Computed values

monoclinic GaTe by r2SCAN+D3(BJ) → shortest Te nearest-neighbour distance 2.642 Å, distance from Te to its farthest first-shell neighbor 2.687 Å